alpha-vanadium oxysulfate (at 300 K) was studied in r2SCAN+U+rVV10, where its lattice thermal conductivity κ_L in the a direction equals 18 W/m-K, its κ_L along b equals 18 W/m-K and its LTC along the c-axis equals 5.5 W/m-K. Within r2SCAN meta-GGA, ZnMoN2 (space group P63/mmc) (at 600 K) is found to have a Λ_median of heat-carrying phonons of 5.5 nm, a median v_g of heat-carrying phonons of 3.7 km s⁻¹ and a median phonon lifetime (heat-carrying modes) of 1.3 ps. holmium digallide (HoGa₂) (space group P6/mmm, hexagonal) was studied in r2SCAN meta-GGA, where its 11 component of the elastic stiffness tensor in Voigt notation equals 201 GPa, its 12 component of the elastic stiffness tensor in Voigt notation equals 64.7 GPa, its 13 component of the elastic stiffness tensor in Voigt notation equals 33.1 GPa, its 33 component of the elastic stiffness tensor in Voigt notation equals 127 GPa and its 44 component of the elastic stiffness tensor in Voigt notation equals 59.2 GPa. NiTiGe (space group Pnma, orthorhombic) was studied in r2SCAN meta-GGA, where its DOS at the Fermi level equals 0.12 per eV per atom. Within r2SCAN+rVV10, amorphous (Al₂O₃)₀.₆₆₇(SiO₂)₀.₂₃₃(ZrO₂)₀.₁ (remark: a learned potential made the glass) is found to have a constant-volume specific heat (harmonic approximation, 100 K) of 0.217 J/(g K), a constant-volume specific heat (harmonic approximation, 150 K) of 0.380 J/(g K), a constant-volume specific heat (harmonic approximation, 200 K) of 0.523 J/(g K), a constant-volume specific heat (harmonic approximation, 250 K) of 0.642 J/(g K), a constant-volume specific heat (harmonic approximation, 300 K) of 0.736 J/(g K) and a constant-volume specific heat (harmonic approximation, 400 K) of 0.868 J/(g K). Within r2SCAN+U, FeInB₂O₆ (space group R3̄, rhombohedral) is found to have a bulk modulus B of 185 GPa. Within r2SCAN shifted to the HSE06 gap, Mg₃YP₃ (space group P6₃/mmc, hexagonal) is found to have a RI at 589 nm (polarization ⊥ c) of 3.21 and an index of refraction along c at a wavelength of 589 nm of 3.18. CuCoZr (space group Cmcm, orthorhombic) was studied in r2SCAN meta-GGA, where its cell volume per atom equals 14.5 Å3/atom. Within r2SCAN meta-GGA, Zn₃Ag₂Zr (space group P4/mmm, tetragonal) is found to have a zirconium 4d density of states at the Fermi energy per eV per zirconium atom of 1.20, a silver 4d density of states at the Fermi energy per eV per silver atom of 0.036 and a zinc 3d density of states at the Fermi energy per eV per zinc atom of 0.009. Within DD-RSH-CAM, an O interstitial in calcite-type zinc carbonate is found to have a double acceptor level (−/2−) above E_v of 4.40 eV and a double acceptor level (−/2−) below E_c of 3.80 eV. Cs₃HSe₂O₈ phase III was studied in r2SCAN meta-GGA, where its calculated smallest direct gap equals 4.84 eV. Zr2CuAs4 (space group P-4m2) (+0.75% biaxial strain in the (001) plane) was studied in OFR2, where its near-Fermi-level density of states (DOS, window half-width ≈ 0.2 eV) equals 0.236 states/eV per atom.